Computed values

r2SCAN run on RbCaCO₃F [#189] finished: heat capacity at constant volume (50 K) = 42.0 J/(mol K), heat capacity at constant volume (100 K) = 78.4 J/(mol K), heat capacity at constant volume (200 K) = 110.6 J/(mol K), heat capacity at constant volume (298 K) = 126.7 J/(mol K), heat capacity at constant volume (600 K) = 152.6 J/(mol K), heat capacity at constant volume (1000 K) = 165.2 J/(mol K)
a learned potential, harmonic, on a structure that the potential relaxed and DFT didn't run on La2NiTiO6 [P-1] finished: MLIP ratio of the top to the bottom of the first phonon gap (1 if gapless) = 1, zero-point energy from a machine-learned potential = 60.7 meV per atom, vibrational contribution to the entropy at T = 298 K (ML potential) = 209 J/(mol K)
PBEsol+DMFT run on CrB-type VB finished: Sommerfeld parameter γ = 1.780 mJ/(mol K²)
r2SCAN run on MgZnSnO4 [Imma] finished: heat capacity at constant volume (50 K) = 14.7 J/(mol K), heat capacity at constant volume (100 K) = 45.5 J/(mol K), heat capacity at constant volume (200 K) = 101.5 J/(mol K), heat capacity at constant volume (298 K) = 132.3 J/(mol K), heat capacity at constant volume (600 K) = 161.7 J/(mol K), heat capacity at constant volume (1000 K) = 170.1 J/(mol K)
r²SCAN, harmonic, at constant volume run on Sc₂OSe₂ [#62] finished: constant-volume heat capacity at 298 K (r2SCAN, harmonic approximation) = 110.0 J/(mol K)
r2SCAN run on barium iridium oxide Ba₅Ir₂O₁₀ [#20] finished: S_vib(50 K) = 65 J/(mol K), S_vib(100 K) = 173 J/(mol K), S_vib(200 K) = 354 J/(mol K), S_vib(298 K) = 486 J/(mol K), S_vib(600 K) = 756 J/(mol K), S_vib(1000 K) = 967 J/(mol K)
r2SCAN run on Zr-V-Ru compound Zr₂V₃Ru [#166] finished: E_above_hull = 0.0 meV per atom, atomisation energy per atom = 5.57 eV atom⁻¹, total DOS at the Fermi energy = 0.91 per eV per atom, bare linear specific-heat coefficient γb = 12.90 mJ/(mol K²), calculated density = 7.32 g cm⁻³
PET-MAD, by thermodynamic integration run on titanium antimonide TiSb₂ [#140] finished: melting point predicted by a universal machine-learning interatomic potential = 1298 K, uMLIP-predicted latent heat of melting = 74.1 kJ/mol, ΔV/V on melting (uMLIP) = 15.0 %; vs observed: melting point = 1010 °C (incongruent, peritectic, thermal analysis)
r²SCAN+U run on thallium plutonium bromide Tl₂Pu₂Br₇ [#65] finished: E_above_hull = 27 meV per atom, total DOS at the Fermi energy = 0.77 per eV per atom, bare linear specific-heat coefficient γb = 19.9 mJ/(mol K²), calculated density = 6.13 g cm⁻³, N(EF) including spin-orbit coupling = 0.86 per eV per atom
r²SCAN+rVV10 run on glassy Bi₀.₄₄Ge₀.₀₅Te₀.₅₁O₁.₇₈ (remark: a learned potential made the glass) finished: phonon entropy Sph (T = 300 K) = 3.22 k_B per atom, zero-point vibrational energy = 56.6 meV per atom
r2SCAN run on NiGa2 [I4/mmm] finished: E_above_hull = 30 meV per atom, atomisation energy per atom = 3.78 eV atom⁻¹, total DOS at the Fermi energy = 0.36 per eV per atom, bare linear specific-heat coefficient γb = 2.52 mJ/(mol K²), calculated density = 7.40 g cm⁻³
r²SCAN, harmonic, at constant volume run on titanium gallium nitride Ti₄GaN₂ [#194] finished: constant-volume heat capacity at 298 K (r2SCAN, harmonic approximation) = 139.3 J/(mol K)